orthorhombic lithium nickel vanadium oxide LiNiVO4 [Imma, No. 74] by PBE+U → mass per unit volume 4.17 g/cm^3; vs measured: LiNiVO4 (spinel, Fd-3m): density = 4.328 g/cm³ (X-ray density)
TiAl2 [Cmmm], (100) surface, 9.8 Å film by PBEsol → avg. NN distance r_NN 2.726 Å, extent of the slab's atomic coordinates along the surface normal 8.010 Å, separation of the closest pair of atoms 2.703 Å